Calculated properties

BEEF-vdW run on Ga4Ta3 in Immm finished: cell volume V (Z = 2) = 231.8 Å³
LDA run on GaAlN2 in Pmc21 finished: volume of the unit cell (8 atoms) = 85.38 Å³, volume per atom = 10.67 Å³
r2SCAN run on GeW3 in Pm-3n finished: conventional cell volume = 122.2 Å³, number of atoms in the cell = 8
r2SCAN run on HgBi2 in P-3m1 (remark: doubtful: it relaxed to a cell whose proportions differ from the given one's by over 8%) finished: conventional cell volume = 102.6 Å³, number of atoms in the cell = 3, volume per atom = 34.21 Å³
PET-OMAD-S (machine-learned potential) run on w-BN in P6_3mc finished: volume of the conventional unit cell (4 atoms) = 23.50 Å³
r²SCAN+U run on Mn7O18Ti2 in C2/m finished: conventional cell volume (54 atoms) = 542.2 Å³
AM05 run on Ge2Si in I4/mmm finished: cell volume V (6 atoms) = 103.2 Å³
MACE-MPA-0 (machine-learned potential) run on VZn3 in Pm-3m finished: volume of the conventional unit cell = 56.19 Å³, number of formula units Z = 1
r2SCAN run on Al3GaN4 in Cm finished: cell volume V = 170.4 Å³, number of formula units Z = 2
r2SCAN run on MgAgAl4 in C2/m finished: volume of the unit cell = 205.2 Å³, number of atoms in the cell = 12
SevenNet-l3i5 (machine-learned potential) run on Ba2MgN6Si6O6 in R-3 finished: unit-cell volume (hexagonal axes) = 912.8 Å³, number of atoms in the cell = 63
PET-MAD-S 1.6 (machine-learned potential) run on Cd3SeTe5Zn3 in P3m1 finished: unit cell volume = 369.3 Å³, number of formula units Z = 1
PBEsol run on I3Li7O2 in I4/mmm finished: unit cell volume = 388.2 Å³, number of atoms in the cell = 24
HSE06 run on Al2Co3Si in P4/mmm finished: unit cell volume = 66.36 Å³, number of formula units Z = 1
r2SCAN run on PtRh9Ru2 in P4/mmm finished: unit cell volume (12 atoms) = 165.7 Å³
PBE run on NbMoO4 in Cmmm finished: unit-cell volume = 138.9 Å³, number of formula units Z = 2
PBE+D3(BJ) run on Cd2MgO6Sn3 in P4mm finished: unit-cell volume = 195.5 Å³, number of atoms in the cell = 12
PBE run on BaCuO3Sr in Pmmn finished: conventional cell volume (Z = 2) = 194.4 Å³
PBE run on O4SiTi in F-43m (remark: doubtful) finished: unit cell volume (24 atoms) = 506.7 Å³, volume per atom = 21.11 Å³
PBEsol run on Ta3Zr2CN4 in P3m1 finished: volume of the conventional unit cell = 112.9 Å³, number of formula units Z = 1
rev-vdW-DF2 run on fcc Cu finished: unit cell volume = 46.07 Å³, number of atoms in the cell = 4
MACE-MPA-0 (machine-learned potential) run on Fe2PdNi9 in P4/mmm finished: unit-cell volume = 138.0 Å³, number of formula units Z = 1
PET-OMAD-S (machine-learned potential) run on spinel Li2MoO4 finished: volume of the conventional unit cell (56 atoms) = 591.2 Å³, volume per atom = 10.56 Å³
r²SCAN+rVV10 run on Y3Bi4O8Cl5 in P4mm finished: unit-cell volume (20 atoms) = 346.4 Å³